Compound; Symmetry; System; Theory; Surface energy averaged over both terminations [J m⁻²]; Mean direction-averaged surface stress (tensile positive) [N/m]
NiNdC2 (011); Amm2, #38; terminated by a half layer of Nd over C and, on the other side, terminated by a half layer of Nd over Ni; DFT-r2SCAN; 1.85; 0.1